Computed values

Task: estimate the r²SCAN result for TiMoB (#63).
Answer: cell volume V 145.8 Å³ and number of atoms in the cell 12